| Crystal | Symmetry | System | Method | Remark | Result | measured |
|---|---|---|---|---|---|---|
| orthorhombic Mg$_3$Au$_4$Al$_4$ | Immm, #71 | - | DFT (r2SCAN) | - | unscreened free-carrier plasma energy ħω_p 5.76 eV; smallest principal Drude plasma energy ħω_p 5.27 eV; lowest plasmon energy ħω_pl 12.16 eV; LSPR quality factor −ε′/ε″ (λ = 633 nm) 0.91; solar-weighted absorptance of an optically thick sample 26 %; VLT (10 nm film) 25 % | - |
| Mg2CrRuO6 | R3 | - | r²SCAN+U | - | density ρ 4.91 g/cm^3; energy above the convex hull of competing phases 26 meV atom⁻¹ | - |
| hexagonal ScPo (scandium polonide) | P6$_3$/mmc, #194 | start: r²SCAN | G₀W₀@r²SCAN | - | G0W0 electron lifetime at 2 eV 1.4 fs; G₀W₀ IMFP for 2 eV electrons 0.4 nm; quasihole lifetime at 2 eV from one-shot GW 14.0 fs; inelastic mean free path (IMFP) of 2 eV holes from G₀W₀ 7.3 nm; G₀W₀ IMFP for 5 eV electrons 0.7 nm | - |
| tetragonal FeRh$_2$Pt | P4/mmm, #123 | neutral rhodium monovacancy, 32-atom cell | DFT (PBEsol) | doubtful | net magnetic moment of the simulation cell (spin only) 30.75 Bohr magnetons | - |
| Mg4Zn | I4/m | - | DFT (r2SCAN) | - | ρ × λ (worst axis) 11.5 ×10⁻¹⁶ Ω m² | - |
| tetragonal ordered Mg$_{0.5}$Zn$_{0.5}$S | P$\bar{4}$m2, #115 | - | B3LYP | - | computed minimum direct band gap 3.95 eV; density ρ 2.90 g/cm^3; energy above the convex hull of competing phases 13 meV atom⁻¹ | - |
| orthorhombic Pb$_3$SnS$_4$ | Pmm2, #25 | -1.2% uniaxial strain along [010] | rev-vdW-DF2 | - | energy relative to the unstrained structure 0.770 meV atom⁻¹; tension-positive uniaxial stress -0.755 GPa | - |
| triclinic ordered Hf$_{0.25}$Zr$_{0.75}$O$_2$ | P1, #1 | native hafnium interstitial | hybrid DFT (HSE06) | further charges may be stable | E(4+/3+) - E$_{VBM}$ 3.84 eV; E$_{CBM}$ - E(4+/3+) 1.72 eV; E(3+/2+) - E$_{VBM}$ 3.86 eV; E$_{CBM}$ - E(3+/2+) 1.70 eV; E(2+/+) - E$_{VBM}$ 4.10 eV; E$_{CBM}$ - E(2+/+) 1.46 eV | - |
| Ti11O14 | P-1 | - | r²SCAN+U | - | m$_e$* (DOS) 2.6 m_e; N$_c$ at 300 K 1.1e+20 per cm³; energy separation to the next conduction band of the same spin 0.09 eV; m$_h$* 2.7 m_e; hole density-of-states effective mass 9.4 m_e; effective density of states in the valence band at 300 K 7.2e+20 per cm³ | - |
| tetragonal Eu$_2$Sc$_2$Sn$_2$O | I4/mmm, #139 | - | DFT (r2SCAN) | - | computed band gap 0.00 eV | - |
| tetragonal ScRh$_2$Si$_2$ | I4/mmm, #139 | - | DFT (LDA) | - | lowest q = 0 optical phonon frequency ν$_{opt}$ (minus sign if imaginary) 144.9 cm^-1 | - |
| K4AuOBr | Cmcm | - | r²SCAN+rVV10 | - | Br NQCC (absolute value) 14.6 MHz; highest pure quadrupole resonance frequency of bromine 7.29 MHz | - |
| MoAlB MAB phase | - | - | DFT (r2SCAN) | - | Drude plasma frequency in the a direction 4.2 eV; plasma frequency along the b axis 1.8 eV; Drude plasma energy ħω_p in the c direction 3.0 eV | - |
| Heusler Fe$_2$CrSi | - | - | r²SCAN and PBEsol+U | - | strongest IR peak position 352 cm^-1; band strength A of the most intense IR absorption 4480 km/mol; IR intensity summed over all modes 7428 km/mol; highest polar longitudinal optical phonon frequency 457 cm^-1 | - |
| triclinic Cu$_3$As$_2$O$_8$ | P$\bar{1}$, #2 | - | MACE-MPA-0 (machine-learned potential) | not the ground state; without LO-TO splitting | maximum zone-center phonon frequency (no LO-TO splitting) 782 cm^-1 | - |
| hexagonal CuAlSe$_2$ (copper aluminum diselenide) | P6$_3$/mmc, #194 | - | hybrid DFT (HSE06) | - | computed direct gap E$_g$,dir 2.203 eV; median optical excitation energy 6.329 eV | CuAlSe2 (chalcopyrite, I-42d): band gap = 2.7 eV (298 K) |
| HfB$_{12}$(110) on an Y$_2$Ti$_2$O$_7$(110) substrate | - | - | r²SCAN+rVV10 | - | shortest interatomic distance across the interface 1.44 Å; interface dipole potential 0.834 eV | - |
| TiO(IO3)2 | Cmc21 | - | r²SCAN+rVV10 | - | max. phonon frequency 883 cm^-1; maximum ω$_{LO}$(Γ) 883 cm^-1; phonon band center 361 cm^-1; equivalent Debye temperature for the first phonon frequency moment 693 K; largest gap in the phonon spectrum 39 cm^-1; zero-point vibrational energy 67.2 meV atom⁻¹ | - |
| amorphous Fe–V–P–C alloy (63.8 at.% Fe, 11.2 at.% V, 15 at.% P and 10 at.% C) | - | - | DFT (r2SCAN) | a learned potential made the glass | harmonic phonon specific heat at 500 K 0.502 J/(g K); harmonic phonon specific heat at 600 K 0.510 J/(g K) | - |
| monoclinic SrGePN$_3$ | C2, #5 | - | DFT (r2SCAN) | - | formation energy per atom -0.76 eV atom⁻¹ | - |
| ScInTe2 | P-3m1 | - | DFT (r2SCAN) | - | length of lattice vector a 4.218 Å; length of lattice vector c 8.184 Å; density ρ 5.465 g/cm^3; mean nearest-neighbour distance 3.074 Å | - |
| HfFe4Pt | F-43m | - | rVV10 | - | N(E) within ~0.4 eV of E$_F$ 0.993 states/eV per atom; electron spin polarization in an energy window around E$_F$ -18.59 %; largest on-site spin moment 1.860 Bohr magnetons | - |
| monoclinic Sr$_3$GaGe$_3$ | C2/m, #12 | - | DFT (r2SCAN) | - | average partial charge on strontium by Bader partitioning 1.31 e; average partial charge on gallium by Bader partitioning -0.23 e; average partial charge on germanium by Bader partitioning -1.24 e | - |
| orthorhombic Sr$_6$Zn$_2$Al | Immm, #71 | - | DFT (r2SCAN) | - | net magnetization 0.002 T; spin polarization ratio at the Fermi level 2 % | - |